DFT results

| crystal | symmetry | system | functional | remark | result | experiment |
|---|---|---|---|---|---|---|
| calcium gallium oxide CaGa$_{4}$O$_{7}$ | C2/c | at 600 kelvin | DFT (r2SCAN) | - | lattice thermal conductivity 3.7 W/m-K; lattice contribution to thermal conductivity in the isotopically pure limit 3.7 W/m-K; lattice thermal conductivity at a grain size of 100 nm 3.0 W/m-K; thermal diffusivity α (lattice only) 1.3 mm²/s; heat capacity at constant volume (C$_{v}$) 2.81 MJ/(m³ K); heat-capacity-weighted anharmonic phonon linewidth as a percentage of frequency 3.1 | - |
| Rb2Ca2BiAs | P4mm | - | r2SCAN+rVV10 | - | ΔE(VB1–VB2) 0.00 eV | - |
| C16H34Cu2N8O2PtS4 | P-1 | - | r2SCAN+rVV10 | - | Bader partial charge averaged over N sites -1.20 e; Bader partial charge averaged over H sites 0.08 e; Bader partial charge averaged over Cu sites 1.13 e; Bader partial charge averaged over Pt sites 0.26 e; Bader partial charge averaged over C sites 0.36 e; Bader partial charge averaged over O sites -1.17 e | - |
| intermetallic CuAgAu$_{2}$ | P4/mmm | - | DFT (r2SCAN) | - | distance between the nearest silver and gold atoms 2.82 Å; distance between the nearest copper and gold atoms 2.82 Å | - |
| titanium cobalt boride Ti$_{2}$CoB$_{2}$ | P4/mbm | - | DFT (r2SCAN) | - | orbital-resolved DOS at E$_{F}$ for Ti 3d (eV⁻¹ per Ti atom) 0.57; orbital-resolved DOS at E$_{F}$ for Co 3d (eV⁻¹ per Co atom) 0.40; orbital-resolved DOS at E$_{F}$ for B 2p (eV⁻¹ per B atom) 0.14 | - |
| YZr2Pd9 | P4/mmm | - | DFT (r2SCAN) | - | Bader partial charge averaged over Y sites 1.72 e; Bader partial charge averaged over Zr sites 1.81 e; Bader partial charge averaged over Pd sites -0.59 e | - |
| CuAu-ordered InCuTe$_{2}$ | - | - | hybrid DFT (HSE06) | - | theoretical bandgap energy 0.83 eV | InCuTe2 (chalcopyrite, I-42d): band gap 0.95 eV (298 K) |
| Sr2RhCu | R3m | - | r2SCAN+rVV10 | - | Re(ε) at 633 nm -0.19; imaginary permittivity ε″ at 633 nm 13 | - |
| La2Co2SnGeC | Cm | - | DFT (r2SCAN) | - | distance between the nearest cobalt and carbon atoms 1.72 Å; distance between the nearest cobalt and germanium atoms 2.40 Å; distance between the nearest cobalt and tin atoms 2.52 Å; distance between the nearest lanthanum and carbon atoms 2.75 Å | - |
| AcZrAsO$_{2}$ | Cmcm | - | hybrid DFT (HSE06) | - | theoretical band gap with SOC 0.16 eV | - |
| molybdenum nitride MoN$_{2}$ | P$\bar{6}$m2 | n-type conduction | r2SCAN + spin-orbit coupling | The undoped crystal's own electrons and holes change the coefficient by 10 μV/K or more up to 10¹⁸ per cm³ at 900 K, and the second set's often at heavier doping and lower temperature too. Those values hang on the gap, and on giving electrons and holes the same relaxation time. r2SCAN usually makes a gap too narrow. HSE06 gives these bands a gap of 1.17 eV | (S²σ/τ)_max at room temperature 24 ×10¹⁰ W/(m K² s); (S²σ/τ)_max at T = 600 K 76 ×10¹⁰ W/(m K² s); (S²σ/τ)_max at T = 900 K 120 ×10¹⁰ W/(m K² s) | - |
| zinc selenide ZnSe | - | +3% uniaxial deformation along [001] | r2SCAN+D3(BJ)-ATM | - | softest optical mode frequency at q = 0 (negative if unstable) 204.4 1/cm; average ε$_{∞}$ 6.417; isotropically averaged refractive index n(λ → ∞) 2.533 | unstrained ZnSe (F-43m): electronic permittivity 6, refractive index 2.62 (average index, visible) |
| delafossite AgInO$_{2}$ | - | - | HSE06 + spin-orbit coupling | - | 900 K thermoelectric power (TEP) without doping -483 μV/K | - |
| LiSr2InGe2 | Pnma | - | DFT (r2SCAN) | - | reflectivity (450 nm) 56 %; reflectivity (550 nm) 52 %; reflectivity (633 nm) 52 %; reflectivity (650 nm) 52 % | - |
| NaZnAsS3 | P21/m | - | hybrid DFT (HSE06) | - | theoretical minimum direct energy gap 2.15 eV; theoretical band gap with SOC 1.99 eV | - |
| RbCdAsCl6 | P312 | - | r2SCAN+rVV10 | - | hull distance 69 meV/atom; crystal binding energy relative to isolated atoms 2.80 eV per atom; volumetric mass density 2.96 g/cm^3 | - |
| ScHfAu4 | - | (010) film, about 9 Å thick ({100} on the underlying tetragonal axes) | DFT (r2SCAN) | - | density of states within about 0.2 eV of the Fermi energy 0.473 states/eV per atom | - |
| francium neptunium bromide Fr$_{2}$NpBr$_{6}$ | Fm$\bar{3}$m | neptunium-237 Mössbauer spectra | DFT (r2SCAN) | - | isomer shift (IS) at the Np site relative to NpAl$_{2}$ -3 mm/s | - |
| Ca2IrC | P4/mmm | - | DFT (r2SCAN) | - | interband ε$_{2}$ at 0.5 eV 8.5; interband ε$_{2}$ at 0.75 eV 9.4; interband ε$_{2}$ at 1 eV 11; interband ε$_{2}$ at 1.25 eV 6.1; interband ε$_{2}$ at 1.5 eV 6.7; interband ε$_{2}$ at 2 eV 8.1 | - |
| MgZn2Te3 | Cc | F on Te's site, site 4a at 0.37 0.41 0.11 | hybrid DFT (HSE06) | - | (−1/+1) level relative to the valence band maximum 1.64 eV; (−1/+1) level's depth below the conduction band minimum 0.94 eV | - |
| intermetallic LaYCu$_{2}$Ga$_{2}$ | P$\bar{3}$m1 | - | DFT (r2SCAN) | - | plasma frequency 3.44 eV; Fermi velocity v$_{F}$ (rms) 4.07 ×10⁵ m/s; product of electrical resistivity ρ and carrier mean free path λ 18.4 ×10⁻¹⁶ Ω m²; minimum plasma frequency 3.40 eV; maximum plasma energy ħω_p 3.46 eV; best-axis ρλ 17.0 ×10⁻¹⁶ Ω m² | - |
| N$_{2}$O | Pnma | at 2 GPa | HSE06+D3 | - | first-shell O bond distance (max.) 1.186 Å; volume strain ε$_{V}$ -15.95 % | - |
| Ni$_{5}$Sb(PO$_{4}$)$_{6}$ | R3 | - | r2SCAN+U shifted to the HSE06 gap | - | refractive index extrapolated to infinite wavelength 2.46; ε$_{∞}$ 6.06; index of refraction n for 589 nm light 1.55; Δn (long-wavelength limit) 0.308; refractive-index anisotropy at 589 nm 0.588; photon energy hν at the 1 per micron onset of direct absorption 0.99 eV | - |
| CaAl$_{2}$SiN$_{4}$ | Pmn2$_{1}$ | - | DFT (r2SCAN) | - | shear modulus 94.3 GPa; modulus of elasticity in tension 241 GPa; lateral contraction ratio ν 0.28; volumetric mass density 3.23 g/cm^3; modulus of hydrostatic compression 178 GPa; universal anisotropy index A^U 0.48 | - |